Computed values

BiNi2ScO6 (R3) by r2SCAN+U -> rms displacement along one axis at 298 K (Bi) 0.057 Å, rms displacement along one axis at 298 K (Ni) 0.066 Å, rms displacement along one axis at 298 K (Sc) 0.066 Å, rms displacement along one axis at 298 K (O) 0.074 Å